Simulation summary

Compound, Symmetry, Functional, Mean Bader effective charge Q_B of Mg [e], Mean Bader effective charge Q_B of Rh [e], Mean Bader effective charge Q_B of Ag [e]
Mg4RhAg3, P4/mmm, r²SCAN, 1.56, -1.98, -1.42